NaPb2SbBr8 (space group P2/m) was studied in r2SCAN+rVV10, where its electron density of states mass equals 3.0 m_e, its effective density of conduction states at 300 K equals 1.3e+20 per cm³, its distance to the next conduction band equals 0.00 eV, its hole mass equals 0.83 m_e, its hole density of states mass equals 0.83 m_e and its effective density of valence states at 300 K equals 1.9e+19 per cm³. Rb<sub>2</sub>LiCmI<sub>6</sub> (space group Fm-3m) was studied in r2SCAN+rVV10, where its volume equals 42.0 Å³/atom. HoMnTeO<sub>6</sub> (space group C2/c) was studied in r2SCAN+U shifted to the HSE06 gap, where its refractive index at long wavelengths equals 1.94, its electronic permittivity equals 3.75, its refractive index at 589 nm equals 1.98, its birefringence at long wavelengths equals 0.158, its birefringence at 589 nm equals 0.177 and its Abbe number equals 31. Within HSE06, CeY<sub>3</sub>(BO<sub>3</sub>)<sub>4</sub> (space group R32) is found to have a sizes of the largest moments within atomic spheres (Ce) of 0.96 μB. TbH3 (space group P-3c1) was studied in r2SCAN, where its states at the Fermi level per eV per atom of its element (Tb 5d) equals 0.009 and its states at the Fermi level per eV per atom of its element (H 1s) equals 0.002. I4/mmm WSi2(001) on Fddd Sc2S3(001) was studied in r2SCAN+rVV10 with HSE06 band edges (remark: this method failed a lab check: a barrier's change between two metals on one substrate), where its electron barrier equals 0.29 eV and its hole barrier equals 1.64 eV. Within r2SCAN+rVV10, the Mössbauer signal from 121Sb nuclei in PuSb (space group P4/mmm) is found to have an isomer shift against InSb (Sb) of 0.61 mm/s, a quadrupole coupling (Sb) of 3.14 mm/s, a field gradient Vzz (Sb) of -7.16 ×10²¹ V/m² and a field gradient's asymmetry (Sb) of 0.00. a (42-1)-oriented KBaGdMo<sub>3</sub>O<sub>12</sub> surface (space group C2) was studied in r2SCAN, where its surface energy equals 0.55 J/m2. Within PBEsol, CdHgSSe (space group Ima2) is found to have a volume of 26.8 Å³/atom. Electron transport in alpha-BeO was studied in r2SCAN + SOC, where its Seebeck coefficient at 300 K (doping 1e+18 per cm³) equals -425 μV/K, its Seebeck coefficient at 300 K (doping 1e+19 per cm³) equals -233 μV/K and its Seebeck coefficient at 300 K (doping 1e+20 per cm³) equals -80 μV/K. Sr3Mg4Ag4 (space group Immm) was studied in r2SCAN, where its volume equals 26.4 Å³/atom. Ba<sub>2</sub>Zn<sub>2</sub>GeSi (space group P4mm) was studied in r2SCAN, where its wavelength (dip in reflectance) equals 440 nm and its reflectance (dip in reflectance) equals 49 %. C<sub>12</sub>H<sub>11</sub>N<sub>3</sub>O<sub>2</sub> (space group P-1) was studied in r2SCAN+rVV10, where its elastic constant (C44) equals 3.5 GPa, its elastic constant (C55) equals 8.2 GPa, its elastic constant (C66) equals 7.4 GPa, its elastic constant (C14) equals -0.7 GPa, its elastic constant (C15) equals 1.4 GPa and its elastic constant (C16) equals -7.2 GPa. Within r2SCAN, the (001) surface of Ti5CN4 (space group I4/mmm) (10.6 Å film) is found to have a mean distance to the nearest neighbour of 2.066 Å, a distance between the film's outermost nuclei of 8.589 Å and a shortest distance between two atoms of 1.989 Å. C<sub>15</sub>H<sub>16</sub>N<sub>2</sub>O<sub>3</sub>S (space group P-1) was studied in r2SCAN+rVV10, where its field gradient Vzz (S) equals 3.21 ×10²¹ V/m², its field gradient's asymmetry (S) equals 0.41, its quadrupole coupling size (S) equals 5.38 MHz and its highest NQR line (S) equals 2.77 MHz. Cu6ZnAl3 (space group P3m1) was studied in r2SCAN, intrinsic part, bands filled at 300 K, where its spin Hall conductivity in r2SCAN with the spin along its own flow equals 76 ħ/e S/cm and its spin Hall conductivity in r2SCAN equals 101 ħ/e S/cm.